NbRhAu (space group I4mm)
functional: DFT (r2SCAN)
remark: metallic, and in good metals electrons carry most of the heat
Pugh's ductility index (B/G): 4.27
longitudinal speed of sound: 4.55 km s⁻¹
transverse elastic wave velocity v_t: 1.92 km s⁻¹
average sound speed v_avg: 2.18 km s⁻¹
θ_D: 255 K
glass limit of κ_lat: 0.72 W/(m·K)

β-ZrNCl
functional: r2SCAN+rVV10
Pugh's ductility index (B/G): 2.07
longitudinal speed of sound: 4.48 km s⁻¹
transverse elastic wave velocity v_t: 2.43 km s⁻¹
average sound speed v_avg: 2.71 km s⁻¹
θ_D: 312 K
glass limit of κ_lat: 0.78 W/(m·K)

Sm3SbO3 (space group C2/m)
functional: DFT (r2SCAN)
Pugh's ductility index (B/G): 2.29
longitudinal speed of sound: 4.64 km s⁻¹
transverse elastic wave velocity v_t: 2.44 km s⁻¹
average sound speed v_avg: 2.73 km s⁻¹
θ_D: 299 K
glass limit of κ_lat: 0.72 W/(m·K)

HfTiIr (space group Imma)
functional: DFT (r2SCAN)
remark: metallic, and in good metals electrons carry most of the heat
Pugh's ductility index (B/G): 2.20
longitudinal speed of sound: 4.80 km s⁻¹
transverse elastic wave velocity v_t: 2.55 km s⁻¹
average sound speed v_avg: 2.85 km s⁻¹
θ_D: 329 K
glass limit of κ_lat: 0.83 W/(m·K)